First-principles data

Task: estimate the r2SCAN with HSE06 band edges result for sulfur-site fluorine in hexagonal Ga2S3 (6a position with (x, y, z) = (0.01, 0.67, 0.71)).
Answer: transition level (+/−) above Ev 1.87 eV and transition level (+/−) below Ec 1.05 eV